First-principles data

CsLuW2O8 in P2/c, #13 | r²SCAN | constant-volume heat capacity at 50 K: 59 J/(mol K) | constant-volume heat capacity at 100 K: 116 J/(mol K) | constant-volume heat capacity at 200 K: 187 J/(mol K) | constant-volume heat capacity at 298 K: 227 J/(mol K) | constant-volume heat capacity at 600 K: 274 J/(mol K) | constant-volume heat capacity at 1000 K: 289 J/(mol K)
TlZn(SO4)Cl in P21/c, #14 | r²SCAN | constant-volume heat capacity at 50 K: 61.6 J/(mol K) | constant-volume heat capacity at 100 K: 92.8 J/(mol K) | constant-volume heat capacity at 200 K: 126.4 J/(mol K) | constant-volume heat capacity at 298 K: 147.2 J/(mol K) | constant-volume heat capacity at 600 K: 178.4 J/(mol K) | constant-volume heat capacity at 1000 K: 190.4 J/(mol K)
Rb2LiCrI6 in C2/m, #12 | r2SCAN+U+rVV10 | constant-volume heat capacity at 50 K: 153 J/(mol K) | constant-volume heat capacity at 100 K: 207 J/(mol K) | constant-volume heat capacity at 200 K: 236 J/(mol K) | constant-volume heat capacity at 298 K: 243 J/(mol K) | constant-volume heat capacity at 600 K: 248 J/(mol K) | constant-volume heat capacity at 1000 K: 249 J/(mol K)
ZnMnO(PO4) in C2/c | r2SCAN+U | constant-volume heat capacity at 50 K: 24.0 J/(mol K) | constant-volume heat capacity at 100 K: 60.0 J/(mol K) | constant-volume heat capacity at 200 K: 108.0 J/(mol K) | constant-volume heat capacity at 298 K: 137.6 J/(mol K) | constant-volume heat capacity at 600 K: 176.0 J/(mol K) | constant-volume heat capacity at 1000 K: 190.4 J/(mol K)